Simulation summary

NbTi3C4 (Cmmm) | SCAN+rVV10 | volume of the conventional unit cell (16 atoms) 165.8 Å³
Ca2PtO4 (Pbam) | DFT-PBE | volume of the conventional unit cell (Z = 2) 180.6 Å³